DFT results

| crystal | space group | system | functional | γ_el [mJ/(mol K²)] |
|---|---|---|---|---|
| Cd2Fe3Si | R-3m | +2.4% biaxial strain in the (0001) plane | PBEsol+DMFT | 187.44 |